DFT results

| Formula | Symmetry | Case | Method | Result |
|---|---|---|---|---|
| ZrPdAuZn | #216 | 197Au Mössbauer spectrum | r2SCAN | quadrupole splitting ΔEQ of Au 0.00 mm/s |
| HoNi4Au | #216 | 197Au Mössbauer spectrum | r2SCAN | quadrupole splitting ΔEQ of Au 0.00 mm/s |
| CsCl-type lithium auride | - | 197Au Mössbauer spectrum | r2SCAN | quadrupole splitting ΔEQ of Au 0.00 mm/s |
| Ba8InSn2 | #71 | 119Sn Mössbauer spectrum | r2SCAN | quadrupole splitting ΔEQ of Sn -0.69 mm/s; electric field gradient (EFG) Vzz at tin nuclei 7.95 ×10²¹ V/m²; Sn-site field-gradient asymmetry parameter 0.51 |